crystal, symmetry, theory, result
T2-Al₂C₂Mg, -, DFT (r2SCAN), minimum aluminum–carbon bond distance d_min 2.00 Å; minimum magnesium–carbon bond distance d_min 2.50 Å
BaIn, #63, DFT (r2SCAN), shortest In–In distance 3.26 Å; minimum barium–indium bond distance d_min 3.48 Å
BiCuS₃Sr, #63, DFT (r2SCAN), minimum copper–sulfur bond distance d_min 2.36 Å; minimum bismuth–sulfur bond distance d_min 2.80 Å; minimum strontium–sulfur bond distance d_min 3.01 Å
C₄NZr₅, #166, DFT (r2SCAN), minimum zirconium–carbon bond distance d_min 2.29 Å; minimum zirconium–nitrogen bond distance d_min 2.36 Å
Mg2Ir3Sn, Cmmm, DFT (r2SCAN), minimum magnesium–iridium bond distance d_min 2.69 Å; minimum iridium–tin bond distance d_min 2.70 Å
Sr2Pd4Zn3Al, P-4m2, DFT (r2SCAN), minimum palladium–aluminum bond distance d_min 2.54 Å; minimum palladium–zinc bond distance d_min 2.54 Å; minimum strontium–zinc bond distance d_min 3.28 Å
Li2PbPuBr8, P-1, r²SCAN+rVV10, minimum lithium–bromine bond distance d_min 2.49 Å; minimum plutonium–bromine bond distance d_min 2.72 Å; minimum lead–bromine bond distance d_min 2.97 Å
HLiO₈P₂V, #4, r²SCAN+U, minimum hydrogen–oxygen bond distance d_min 1.03 Å; minimum phosphorus–oxygen bond distance d_min 1.50 Å; minimum vanadium–oxygen bond distance d_min 1.76 Å; minimum lithium–oxygen bond distance d_min 1.90 Å
BaFe₂P₂, #139, DFT (r2SCAN), minimum iron–phosphorus bond distance d_min 2.31 Å; minimum barium–phosphorus bond distance d_min 3.37 Å
CuMg₃Rh₄, #47, DFT (r2SCAN), minimum rhodium–copper bond distance d_min 2.57 Å; minimum magnesium–rhodium bond distance d_min 2.63 Å
cesium dodecachlorododecaborate (Cs₂B₁₂Cl₁₂), #148, DFT (r2SCAN), shortest B–B distance 1.78 Å; minimum boron–chlorine bond distance d_min 1.79 Å; minimum cesium–chlorine bond distance d_min 3.62 Å
RhRu₂Y₃, #65, DFT (r2SCAN), minimum yttrium–ruthenium bond distance d_min 2.92 Å; minimum yttrium–rhodium bond distance d_min 2.95 Å